First-principles data

GePbCSn [Pmm2] was studied in GGA-PBEsol, where its volume of the unit cell equals 95.30 Å³ and its number of atoms in the cell equals 4.
Within GGA-PBEsol, TiOs2Pb [Fm-3m] is found to have a unit cell volume of 256.4 Å³ and a number of atoms in the cell of 16.